rhombohedral AuNiO2 (space group R-3m, rhombohedral) | RPA@r²SCAN | E_f: -0.6 eV atom⁻¹
hexagonal barium gallate (space group P6322, hexagonal), conduction electrons | r²SCAN + SOC | thermoelectric power at 600 K and a carrier density of 1e+18 cm⁻³: -462 μV K⁻¹ | thermoelectric power at 600 K and a carrier density of 1e+19 cm⁻³: -267 μV K⁻¹ | thermoelectric power at 600 K and a carrier density of 1e+20 cm⁻³: -102 μV K⁻¹